At the r²SCAN level, Ni2CrB4 in P42/mmc, no. 131 shows a ΔHf of -0.29 eV atom⁻¹. According to PBE, a neutral Ga-on-P antisite in CuPt-ordered Ga2PAs in R3m (28-atom cell, from the pure elements) (remark: doubtful: it includes the strain energy of another functional's geometry) has a defect formation enthalpy ΔHf of 2.50 eV. At the r²SCAN level, ZrRa2Se4 in I4/mmm, no. 139 shows a ΔHf of -2.01 eV atom⁻¹. According to r²SCAN, MgZn2-type CdCu2 has a mass per unit volume of 9.28 g/cm³, a formation energy ΔEcp relative to the most competing phases of 2 meV/atom, an E_coh of 2.95 eV atom⁻¹ and a D(EF) of 0.35 per eV per atom. According to LDA, VO in Pm-3m has a minimum optical phonon frequency ω_min at the Γ point (imaginary modes negative) of 195.5 cm-1. At the r2SCAN+rVV10 level, PtNa2As2 in Cmcm, no. 63 shows a mean atomic volume of 21.9 Å3/atom. According to r²SCAN, Fe2ThP2 in P4/nmm, no. 129 has a ΔHf of -0.80 eV atom⁻¹. According to PBE, NiPtFeMn in Pmmm, no. 47 ([100] axis strained by +3%, remaining dimensions unchanged) has a calculated energy band gap of 0.00 eV. At the r2SCAN+rVV10 level, chalcopyrite AgGaSe2 in I-42d shows a ΔHf of -0.52 eV atom⁻¹. Experimentally, it has a formation enthalpy of -239.4 kJ/mol, or -0.6203 eV/atom (298 K, EMF). According to PBEsol, HfO2: polar orthorhombic HfO2 with 4 C and 1 N added, and 3 O removed, in charge state +1, structure 8e3c78 has a relative energy (starting structure = 0) of -1.03 eV. According to PET-OMat-S (machine-learned potential), tetragonal yttrium dicarbide in I4/mmm, no. 139 ([001] axis strained by -3%, remaining dimensions unchanged) has a minimum optical phonon frequency ω_min at the Γ point (imaginary modes negative) of 311.6 cm-1. At the r²SCAN level, SiGe in P-3m1, no. 164 (+1% (0001) biaxial strain) shows an energy relative to the unstrained structure of 2.674 meV/atom and a half-trace of the in-plane stress tensor (compression negative) of 2.095 GPa. According to r²SCAN, tetragonal hafnium dihydride (+1.6% biaxial (001) strain at constant perpendicular cell length) has a phonon contribution to the basal-plane electrical resistivity at 300 K of 13.13 micro-ohm cm, a phonon-limited electrical resistivity ρc at 300 K of 13.63 micro-ohm cm, a λ of 0.221 and a mean free path le of conduction electrons at 300 K of 15.96 nm. At the linear response in r2SCAN level, BeIr2Si in Fm-3m, no. 225 shows an electron-phonon coupling constant λ of 0.30. According to PBE, TaTiRu2 in P4/mmm has a DOS within ~0.2 eV of EF of 0.822 states/eV per atom and a mean Fermi velocity ⟨vF⟩ of 3.251 10⁵ m/s. According to SevenNet-l3i5 (machine-learned potential), platinum (-3% (001) biaxial strain) has an energy relative to the unstrained structure of 19.45 meV/atom and a half-trace of the in-plane stress tensor (compression negative) of -7.161 GPa.